Simulation summary

compound  space group  system  theory  remark  work function [eV]
rhombohedral Ti2W3  No. 166  (0001) slab, 13.7 Å thin film  DFT (LDA)  -  3.07
monoclinic Pb5CdS6  No. 12  (010) slab, 6.2 Å thin film  DFT (r2SCAN)  doubtful  4.32
ZrZnSb2  Pmmn  (001) surface  DFT (r2SCAN)  -  4.88
TiAl2Ge  Cmcm  (111) surface  DFT (r2SCAN)  -  4.23
monoclinic Cu4Al  No. 11  (001) slab, 12.7 Å thin film  hybrid DFT (HSE06)  -  4.31
hexagonal ScHf3  No. 194  (10-10) slab  DFT (r2SCAN)  -  3.55
tetragonal Zr4AuAs  No. 124  (101) slab, 6.3 Å thin film  DFT-PBEsol  -  3.66
Cu3Au-type Mg3In  -  (110) slab, top layer a half-occupied layer of Mg, then MgIn  DFT (r2SCAN)  -  3.65
MoMn  Cmme  (010) surface  DFT (r2SCAN)  -  4.46
monoclinic Sc6CN2  No. 12  (20-1) slab, top layer 3 Sc, then CN2  DFT (r2SCAN)  -  4.41
triclinic Ba9Nb10O30  No. 2  (010) slab, top layer O (out of NbO2), then Ba (out of BaO), 2 O (out of NbO2), BaO, NbO2, BaO, NbO2, BaO, NbO2 and BaO  DFT (r2SCAN)  -  2.24
Cu2As  P4/nmm  (201) surface  DFT (r2SCAN)  -  5.01
triclinic Mn3Al2Si3  No. 2  (001) slab, top layer Si, then Mn  DFT (r2SCAN)  -  4.57
tetragonal PrCuAl3  No. 107  (101) slab, top layer a half-occupied layer of Pr, then Al and Al  DFT (r2SCAN)  -  3.17
SmCu2Ge2  I4/mmm  (001) surface, ending in Ge over 2 Cu  DFT (r2SCAN)  -  4.77
tetragonal RhBi4  No. 125  (110) slab, 13.3 Å thin film  hybrid DFT (HSE06)  -  3.99
tetragonal YAgBi2  No. 129  (001) slab, top layer a half-occupied layer of Bi, then Y  r2SCAN+rVV10  -  4.45
hexagonal YAgSn  No. 186  (10-12) slab, top layer Ag, then Sn and 2 Y  DFT (r2SCAN)  -  3.78
tetragonal LiCu3  No. 139  (100) slab  DFT (r2SCAN)  -  3.84
cubic NaBaOsReO6  No. 216  (110) slab  DFT (r2SCAN)  -  3.96
CaC6  R-3m  (0001) surface  r2SCAN+rVV10  -  3.18
tetragonal Pd4Te  No. 114  (110) slab, 3.8 Å thin film  r2SCAN+SOC  -  4.72
SmGdCrNiSi4  Pmmn  (011) surface  DFT (r2SCAN)  -  3.40
Heusler Co2TiSn  -  (111) slab, top layer Ti, then Co  DFT (r2SCAN)  -  3.12
hexagonal V3AlC2  No. 194  (0001) slab, top layer Al, then V  DFT (r2SCAN)  -  4.26
monoclinic Y6Ge2Te3S  No. 12  (100) slab, top layer Y, then TeS  r2SCAN+rVV10  -  2.58
cubic dizirconium carbide  No. 227  (100) slab  DFT (r2SCAN)  -  3.52
rhombohedral SrMg2Pt  No. 160  (11-20) slab, 6.9 Å thin film  hybrid DFT (HSE06)  -  2.84
orthorhombic Nb2B3  No. 63  (170) slab  DFT (r2SCAN)  -  4.43
ThMn6Ga2Sn4  P6/mmm  (10-11) surface  DFT (r2SCAN)  -  4.32
La2Cu3Ga  Fmmm  (111) surface, ending in CuGa over 2 La  DFT (r2SCAN)  -  3.50
monoclinic Ti4Ge3Si  No. 11  (100) slab, top layer Ti2GeSi, then 2 Ge  DFT (r2SCAN)  -  4.12